Simulation summary

Na2YBiSe4 (P2/m) was studied in GGA-PBEsol, where its volume of the unit cell equals 205.6 Å³ and its number of atoms in the cell equals 8.
CaAl (Pnma) was studied in r²SCAN, where its conventional cell volume (Z = 4) equals 228.2 Å³.
Within SevenNet-l3i5 (machine-learned potential), GaIr4Ca2Si3 (#115) is found to have a volume of the conventional unit cell of 174.1 Å³ and a number of formula units Z of 1.
Within r²SCAN+D3(BJ), WO2 (tungsten dioxide) (#15) is found to have a volume of the unit cell of 133.3 Å³, a number of formula units Z of 4 and a volume per atom of 11.11 Å³.
Within GGA-PBEsol, Al3GaAs4 (#160) is found to have a conventional cell volume (hexagonal axes) of 547.2 Å³ and a number of formula units Z of 3.
V2ThO6 (#12) was studied in r²SCAN+U, where its volume of the conventional unit cell equals 220.7 Å³ and its number of atoms in the cell equals 18.
Ti2B (I4/mcm) was studied in r²SCAN, where its unit cell volume equals 151.6 Å³ and its number of formula units Z equals 4.
spinel iron chromium sulfide (#227) was studied in vdW-DF2, where its cell volume (Z = 8) equals 1056 Å³.
GaIr3La2 (#166) was studied in r²SCAN, where its conventional cell volume (hexagonal axes, Z = 3) equals 344.5 Å³.
Within MACE-MPA-0 (machine-learned potential), ordered CoPdGe0.5Si1.5 (#6) is found to have a unit cell volume (8 atoms) of 108.3 Å³.
Within PBE+D3(BJ), InGaAsSb (R3m) is found to have a cell volume V (hexagonal axes) of 346.6 Å³ and a number of formula units Z of 3.
GeBiSbTe4 (#119) was studied in MACE-MPA-0 (machine-learned potential), where its volume of the conventional unit cell (14 atoms) equals 464.8 Å³ and its volume per atom equals 33.20 Å³.
Within r²SCAN+rVV10, NaSbSe2 (#7) is found to have a unit cell volume of 216.5 Å³ and a number of formula units Z of 2.
Within GGA-PBE, FeTa4P (#124) is found to have a unit cell volume of 189.8 Å³ and a number of atoms in the cell of 12.
ZnMgSi2O6 (#15) was studied in r²SCAN, where its volume of the conventional unit cell equals 434.8 Å³ and its number of formula units Z equals 4.
LiAgTiF6 (P-31c) was studied in r²SCAN+rVV10, where its volume of the unit cell (18 atoms) equals 231.3 Å³.